Simulation summary

AgF₂H in R3̄m
functional: rSCAN
unit cell volume (hexagonal axes, 12 atoms): 165.5 Å³
volume per atom: 13.79 Å³

Pd2BiTe3 in P-3m1
functional: HSE06
volume of the unit cell: 303.1 Å³
number of atoms in the cell: 12

Mg₂Pt₄B in Cmmm
functional: PBEsol
unit cell volume (Z = 2): 206.7 Å³

MnFe₂Co in P4mm
functional: PET-OMat-S (machine-learned potential)
unit cell volume (4 atoms): 45.53 Å³
volume per atom: 11.38 Å³

Mo₃S₃Se₂Te in P3m1
functional: GFN1-xTB (tight binding)
remark: doubtful: it relaxed to a cell whose proportions differ from the given one's by over 8%
cell volume V (9 atoms): 167.1 Å³

Ca₂SmRh in P3m1
functional: r2SCAN
unit-cell volume: 134.7 Å³
number of formula units Z: 1

ilmenite-type zinc tin trioxide
functional: PBEsol
volume of the conventional unit cell (hexagonal axes): 343.6 Å³
number of formula units Z: 6

CsYP₂Se₇ in C2
functional: r2SCAN+rVV10
conventional cell volume: 667.5 Å³
number of formula units Z: 2

Rb₂SnPo₂ in Ibam
functional: PBEsol
conventional cell volume (Z = 4): 939.8 Å³

Ti₄GeC₃ in P4̄3m
functional: MACE-MPA-0 (machine-learned potential)
unit-cell volume: 121.8 Å³
number of formula units Z: 1

CaPbMo₂O₈ in I4̄
functional: PET-OMat-S (machine-learned potential)
unit cell volume: 348.0 Å³
number of formula units Z: 2

TaTiSi₂ in Cmmm
functional: PBE
unit-cell volume (8 atoms): 123.3 Å³
volume per atom: 15.41 Å³

Ir₃AgCu₄Al₈ in Cm
functional: PET-OMAD-S (machine-learned potential)
conventional cell volume (32 atoms): 470.0 Å³

Mn₂Pd₄InP in R3̄m
functional: MACE-MPA-0 (machine-learned potential)
volume of the unit cell (hexagonal axes): 373.5 Å³
number of atoms in the cell: 24

NbMn₄Mg in F4̄3m
functional: MS-B86bl
remark: doubtful
volume of the unit cell (Z = 4): 310.1 Å³

chalcopyrite ZnSiAs2 in I-42d
functional: PBEsol
cell volume (Z = 4): 341.9 Å³
volume per atom: 21.37 Å³

Te2MoO9 in P-3m1
functional: PBEsol
cell volume V (12 atoms): 162.3 Å³

RaS in P63/mmc
functional: r2SCAN+D4
unit cell volume: 140.9 Å³
number of formula units Z: 2

MoSn₁₅Ge₃₁Si₁₆As in P1
functional: r2SCAN
unit cell volume (64 atoms): 1569 Å³
volume per atom: 24.51 Å³

BaCaBiBr in R3̄m
functional: PET-OMat-S (machine-learned potential)
unit-cell volume (hexagonal axes): 978.1 Å³
number of atoms in the cell: 24

SrGaSiH in P3m1
functional: PBEsol+D3
cell volume V: 71.49 Å³
number of formula units Z: 1

Y₃Co₇Ru₂ in R3̄m
functional: HSE06
unit cell volume (hexagonal axes): 590.0 Å³
number of formula units Z: 3

Pt₅S₂Se₄Te₄ in P3m1
functional: rev-vdW-DF2
volume of the unit cell: 324.5 Å³
number of formula units Z: 1

MnCu₇Sb₄ in Amm2
functional: PET-OMat-S (machine-learned potential)
volume of the conventional unit cell: 398.8 Å³
number of atoms in the cell: 24

K₂V₃O₈ fresnoite
functional: r2SCAN+U
cell volume V: 415.7 Å³
number of atoms in the cell: 26

2H-MoSe2 in P63/mmc
functional: RPBE
remark: it relaxed far from the starting structure
unit cell volume (6 atoms): 169.9 Å³
volume per atom: 28.32 Å³

NaLiTaNbS₆ in R3
functional: PBEsol
volume of the conventional unit cell (hexagonal axes, 30 atoms): 595.8 Å³

zinc-blende SiGe
functional: r2SCAN
unit cell volume: 170.3 Å³
number of formula units Z: 4

KLaCu₂Sb₂S₆ in Pmn2₁
functional: r2SCAN+rVV10
unit cell volume (Z = 2): 534.7 Å³
volume per atom: 22.28 Å³

AlSeBr in Pmn2₁
functional: r2SCAN+rVV10
volume of the conventional unit cell: 165.4 Å³
number of formula units Z: 2

Ba₂LaTaO₆ in P2₁/c
functional: r2SCAN
unit cell volume (Z = 2): 323.8 Å³

PbThO₂(TeO₃) in Cm
functional: r2SCANh
unit cell volume (Z = 2): 268.2 Å³